Calculated properties

ZnMnSnF₆ [P-31c, trigonal]
functional: r²SCAN+U
bulk over shear modulus: 3.39
longitudinal sound speed: 4.71 km/s
transverse sound speed: 2.17 km/s
mean sound speed: 2.44 km/s
Debye temperature: 298 K
minimum lattice thermal conductivity: 0.85 W/(m K)